DFT results

triclinic MnW7P16O56 (P-1) by hybrid DFT (HSE06) => conventional cell volume 1070 Å³, number of atoms in the cell 80
cubic InYF6 (Fm-3m) by revTPSS => conventional cell volume (Z = 4) 622.4 Å³
rhombohedral InCuRb2Br6 (R3) by HSEsol => conventional cell volume (hexagonal axes, 30 atoms) 959.7 Å³
rhombohedral Ge5SSe3Te (R3m) by DFT (PBEsol) => conventional cell volume (hexagonal axes) 666.1 Å³, number of formula units Z 3
hexagonal argentous fluoride (AgF) (P63/mmc) by PBEsol+D3(BJ) (remark: doubtful: it relaxed to a cell whose proportions differ from the given one's by over 8%) => conventional cell volume (4 atoms) 52.32 Å³, volume per atom 13.08 Å³
monoclinic Ga5In3As8 (Cm) by MACE-MPA-0 (machine-learned potential) => conventional cell volume 829.5 Å³, number of atoms in the cell 32
cubic Zn3Sr3Sb4 (I-43d) by r2SCAN+rVV10 => conventional cell volume 1051 Å³, number of atoms in the cell 40
tetragonal Cu4SrBaO4 (I-4m2) by AM05 => conventional cell volume (20 atoms) 308.7 Å³, volume per atom 15.43 Å³
monoclinic Pb5SrSe6 (C2/m) by vdW-DF-cx => conventional cell volume 707.4 Å³, number of atoms in the cell 24
trigonal germanium(IV) selenide (GeSe2) (P-3m1) by PBE+D3(BJ) => conventional cell volume (Z = 1) 66.70 Å³
trigonal Zn2Au2LaBa (P-3m1) by optB88-vdW => conventional cell volume (Z = 1) 154.6 Å³
Sr3LaSe4 (Cmmm) by r2SCAN+rVV10 => conventional cell volume 472.8 Å³, number of atoms in the cell 16